GaAlTe2 [P-6m2]; r²SCAN+rVV10; energy separation between the two highest valence bands: 0.95 eV
SnLi₂Rb₂O₄ [C2/m]; r2SCAN; energy separation between the two highest valence bands: 0.26 eV
Na₅GeAs₃ [P2₁/c]; r2SCAN; energy separation between the two highest valence bands: 0.00 eV
PaScRa₂O₆ [Fm3̄m]; r2SCAN; energy separation between the two highest valence bands: 0.00 eV
SnZnSi₄O₁₀ [P4/ncc]; r2SCAN; energy separation between the two highest valence bands: 0.00 eV
C₁₃H₁₈N₄S [P1̄]; r²SCAN+rVV10; energy separation between the two highest valence bands: 0.00 eV
Pt₂SrS₄ [P2₁/m]; r2SCAN; energy separation between the two highest valence bands: 0.00 eV
RbNaSb2O4 [C2]; r2SCAN; energy separation between the two highest valence bands: 1.06 eV
CrBaO₄ [P2₁/c]; r2SCAN; energy separation between the two highest valence bands: 0.00 eV
C₁₅H₂₁BrO [P2₁]; r²SCAN+rVV10; energy separation between the two highest valence bands: 0.00 eV
Y₂CeS₅ [Cmcm]; r²SCAN+rVV10; energy separation between the two highest valence bands: 0.30 eV
zircon VScO₄; r2SCAN; energy separation between the two highest valence bands: 0.16 eV